## monoclinic Na2Mo2O7 (C2/m, monoclinic)
HSE06, of the electrons alone, at long wavelengths results
birefringence: 0.106
refractive index (RI): 1.638

## rhombohedral Bi4Te5S (R-3m, rhombohedral)
r2SCAN, of the electrons alone, at long wavelengths results
birefringence: 1.007
refractive index (RI): 4.544

## paraelectric LiNbO3 (R-3c)
B3LYP, of the electrons alone, at long wavelengths results
birefringence: 0.102
refractive index (RI): 2.294
lab value: LiNbO3 (R3c): size of the birefringence = 0.09 (single crystal, at 589 nm), refractive index = 2.23

## hexagonal AgCl (P6_3/mmc, hexagonal)
r2SCAN, of the electrons alone, at long wavelengths results
birefringence: 0.044
refractive index (RI): 1.931
lab value: AgCl (Fm-3m): refractive index = 2 (rounded)

## Na5Cu3Ti4O12 (C2/m)
r2SCAN+U, of the electrons alone, at long wavelengths results
birefringence: 0.260
refractive index (RI): 2.182

## rhombohedral Gd3InO6 (R-3, rhombohedral)
HSE06, on the structure from r2SCAN, of the electrons alone, at long wavelengths results
birefringence: 0.026
refractive index (RI): 1.938

## monoclinic TiPoO4 (Cc, monoclinic)
r2SCANh, of the electrons alone, at long wavelengths results
birefringence: 0.274
refractive index (RI): 2.563